Computed values

Within r²SCAN, La2Au4AlGe3 in P-4m2 is found to have a K0 of 101 GPa.
In₂B₂N₂SbAs in Cm was studied in PET-OMat-S (machine-learned potential), where its E_f equals 0.05 eV/atom.
Within HSE06, CaTi₂O₅ in Pmmn is found to have a calculated band-gap energy of 4.83 eV.
Within r²SCAN, BaSr₃Co₂Pd₂N₂ in Fmmm (-0.5% biaxial strain in the (010) plane) is found to have an average volume per atom of 20.7 Å^3/atom.
Within HSE06 + SOC, Ca₃Al₂Si₂ in Immm is found to have an intrinsic Seebeck coefficient at 300 K with DOS scattering of -8 μV/K and an intrinsic Seebeck coefficient at 600 K with DOS scattering of -9 μV/K.
Within r2SCAN+rVV10, Sn6Te3Se2S in C2/m is found to have a K0 of 52 GPa.
Zr₃CoCu₂ in Cmmm was studied in r²SCAN, where its molecular-field ordering temperature equals 488 K and its Curie-Weiss temperature θCW equals 488 K.
CaMg₃Bi₃ in R3̄ was studied in r2SCAN+rVV10, where its D(EF) equals 0.49 per eV per atom.